r2SCAN+rVV10 run on monoclinic PbIn₂I₂Cl₂ (C2/m) finished: energy above hull = 72 meV/atom, cohesive energy = 2.84 eV/atom, density = 5.20 g/cm³, formation energy with spin-orbit coupling = -0.806 eV/atom
HISS run on triclinic zinc metasilicate (P1̄) finished: bulk modulus = 84 GPa [observed: ZnSiO3 (high-pressure P21/c clinopyroxene): bulk modulus 68 GPa (high-pressure phase, K0 referred to zero pressure)]
r2SCAN run on cubic TiVMo₂ (F4̄3m) finished: interband ε2 (3 eV) = 22, interband ε2 (5 eV) = 14
r2SCAN run on RbGaSnF6 (P3) finished: energy above hull = 33 meV/atom, cohesive energy = 4.13 eV/atom, density = 4.38 g/cm³, formation energy with spin-orbit coupling = -2.781 eV/atom
MS-PBEl run on tetragonal ScBiSe (P4/nmm), point defect Bi_Se⁰, 24-atom supercell, referenced to the pure elements (remark: doubtful: it includes the strain energy of another functional's geometry) finished: formation energy = 1.9 eV
r2SCAN run on tetragonal MgIrTaO₆ (P4₂nm) finished: Neel temperature = 88 K, mean field temperature = 127 K, Curie Weiss temperature = -122 K, magnon bandwidth = 38 meV, fastest magnon speed = 17 km/s, slowest magnon speed = 9.9 km/s
r2SCAN+rVV10 run on orthorhombic YAuSnSe₃ (Pnma) finished: volume = 26 Å³/atom
r2SCAN run on monoclinic InGaAlVAs₄ (Pm), +1.6% uniaxial strain parallel to [100] finished: largest spin moment on one atom = 1.929 μB, energy relative to the unstrained cell = 1.650 meV/atom, uniaxial stress, positive in tension = 1.362 GPa